First-principles data

[r2SCAN meta-GGA] MoSn3S8 (R-3m), +2.4% biaxial strain in the (0001) plane: volume = 24 Å^3/atom
[r2SCAN+rVV10] GaI (gallium monoiodide) (Cmcm): E_f = -0.3 eV per atom
[r2SCAN+U] Mn2TiTcO6 (R-3): theoretical density = 5.25 g cm⁻³, energy above the convex hull of competing phases = -2 meV/atom
[PBEsol+DMFT at 600 K with a fixed double counting, paramagnetic] MnCu (P4/mmm), double counting: fixed, kelvin: 600: energy gap from paramagnetic DMFT = 0.0 eV, maximum single-axis long-lived local moment of the paramagnetic phase from DMFT = 3.7 μB, largest equal-time local moment along one axis in DMFT = 3.79 μB